Calculated properties

zinc-blende AlAs [F-43m], Be on Al's site next to a vacancy of Al; r²SCAN (remark: Be_Al–v_Al can rearrange into a lower defect); metastable transition level above valence band (-1/-2) 0.80 eV
Ti4GaN2 [#63]; r²SCAN; plasma frequency 3.05 eV; rms Fermi velocity 3.14 ×10⁵ m/s; resistivity times mean free path 17.9 ×10⁻¹⁶ Ω m²; lowest plasma frequency 1.95 eV; highest plasma frequency 4.28 eV; resistivity times mean free path along best axis 9.53 ×10⁻¹⁶ Ω m²
Sr2MgGa2As4 [#12]; PBEsol; density of states within about 0.2 eV of the Fermi level 0.192 states/eV per atom
ZrTa2Ru2 [#63]; r²SCAN; states at Fermi level with spin-orbit coupling 0.60 per eV per atom; cohesive energy with spin-orbit coupling 6.98 eV/atom
Rb2KIrBr6 [#225]; r²SCAN; mean electron effective mass 0.64 m_e
CaMg(HAsO4)2·2H2O [#2]; r2SCAN+rVV10; nearest neighbours (H–O) 0.97 Å; nearest neighbours (As–O) 1.67 Å; nearest neighbours (Mg–O) 2.05 Å; nearest neighbours (Ca–O) 2.30 Å
Sc4Zn3Ge [#166]; r²SCAN; wavelength (dip in reflectance) 430 nm; reflectance (dip in reflectance) 47 %
MoNi [#123], lattice parameters set to MoIr values; HSE06 (remark: doubtful: the cells may be in different spin or electronic states, so their differences needn't come from the stated change); lowest optical phonon at the zone centre (negative if imaginary) 144.4 cm⁻¹
Ag2AuTe2 [#12]; r2SCAN+rVV10; theoretical band gap with spin-orbit coupling 0.00 eV
InPSeS3 [#1], free carriers (electrons); r2SCAN + spin-orbit coupling; highest power factor over relaxation time (300 K) 10 ×10¹⁰ W/(m K² s); highest power factor over relaxation time (600 K) 27 ×10¹⁰ W/(m K² s); highest power factor over relaxation time (900 K) 38 ×10¹⁰ W/(m K² s)
α-Pt2Si (100) contact on tetragonal ZnSnAs2 (100); r2SCAN+rVV10 with HSE06 band edges (remark: this method failed a lab check: a barrier's change between two metals on one substrate); electron barrier 0.27 eV; hole barrier 0.37 eV
C28H20Cl6N4 [#2]; HSE06; theoretical band gap 2.30 eV
PbMn(SeO4)2 [#155]; r2SCAN+U; energy above hull 95 meV/atom; density 5.59 g/cm³; formation energy with spin-orbit coupling -1.126 eV/atom
Al0.875Ga0.125As0.0625Sb0.9375/In0.9375Al0.0625As0.875Sb0.125 interface (substrate: GaSb(001)); HSE06 + spin-orbit coupling; electron barrier from the first layer into the second -1.299 eV; hole barrier from the first layer into the second 0.107 eV; theoretical first layer's gap 1.443 eV; theoretical second layer's gap 0.250 eV
MnFe6Co [#166], interstitial H atom (H_i); r²SCAN; binding energy of one added H atom -0.07 eV; volume that one added H atom takes up 2.0 Å³; change of the cell's net moment with one H atom added -0.14 μB; net moment lost on adding one H atom 0.14 μB
La3BeAlS7 [#173], substitutional Zr impurity at the La site (Zr_La); r2SCAN with HSE06 band edges; zero phonon line (hole capture at charge 0) 2.14 eV; relaxation energy (hole capture at charge 0) 0.42 eV; mean phonon energy (hole capture at charge 0) 35 meV; lower bound on the Huang Rhys factor (hole capture at charge 0) 11.9; classical barrier to nonradiative capture (hole capture at charge 0) 1.76 eV; emission peak if radiative (hole capture at charge 0) 1.72 eV